Pd$_{5}$GeP (P4/mmm) by DFT-r2SCAN -> modulus of elasticity in shear 46.8 GPa, Young's modulus 129 GPa, Poisson ratio 0.38, crystallographic density D$_{x}$ 10.1 g/cm^3, modulus of hydrostatic compression 175 GPa, universal anisotropy factor A$_{U}$ 0.49